Computed values

Q: What does HSE06 hybrid DFT give for CaCu5-type SrPt5 (under biaxial strain of +1.2% in the (10-10) plane) (remark: without LO-TO splitting)?
A: The highest optical phonon frequency at Γ is 211 1/cm.